Computed values

crystal	space group	method	remark	result
HfZrP2I2	Pm	MACE-MPA-0+D3(BJ) (machine-learned potential)	-	cell volume V 168.4 Å³; number of atoms in the cell 6; volume per atom 28.06 Å³
FeCo2BSn	P4/mmm, #123	LDA	doubtful	cell volume V (5 atoms) 54.24 Å³; volume per atom 10.85 Å³